First-principles data

Crystal; Space group; Theory; Energy above hull (E_hull) [meV/atom]; E_coh [eV/atom]; Density of states at the Fermi level [per eV per atom]; γ_band [mJ/(mol K²)]; Density [g/cm3]; Formation enthalpy with spin-orbit coupling [eV/atom]
GdYbAgS₃; C2/m, No. 12; r2SCAN meta-GGA; 96; 4.75; 0.41; 5.76; 6.77; -1.779
YAm₄N₅; I4/m, No. 87; r2SCAN meta-GGA; 18; 5.13; 0.81; 19.2; 12.18; -1.506